Simulation summary

| crystal | space group | case | theory | remark | formation energy [eV] |
|---|---|---|---|---|---|
| BaCa₂LaAg₄ | R3̄m | neutral Ca on the La site, 32-atom supercell, elemental reference states | r²SCAN | - | 0.2 |
| TiNbAu | P4/nmm | neutral Au on the Nb site, 24-atom supercell, elemental reference states | GGA-PBEsol | - | -0.3 |
| Sr₂Pt₄Ga₃Sb | P4̄m2 | neutral Sb on the Ga site (4-fold site), 30-atom supercell, elemental reference states | r²SCAN | - | 0.6 |
| In₂Al₄AsSb₅ | P1 | neutral As on the Sb site (site 1 of 5), 24-atom supercell, elemental reference states | TM | doubtful: it includes the strain energy of another functional's geometry | -0.3 |
| Nb₃Mo₂ | I4/mmm | neutral Mo vacancy, 25-atom supercell, Mo-rich conditions | r²SCAN | - | 3.0 |
| 6H-perovskite Ba₃CaRu₂O₉ | - | neutral O vacancy (next to 2 Ru), 30-atom supercell, elemental reference states | r2SCAN+D3(BJ)-ATM | not the ground state; doubtful: the cells may be in different spin or electronic states, so their differences needn't come from the stated change | 3.4 |
| Ti₂W₈Se₁₃S₁₆ | P1̄ | neutral W vacancy, W-rich | r2SCAN+rVV10 | - | 6.7 |
| PdTa₂Te₆ | C2/m | neutral Pd on the Te site (site 3 of 3), 27-atom supercell, elemental reference states | r2SCAN+SOC | doubtful: it includes the strain energy of another functional's geometry | 1.0 |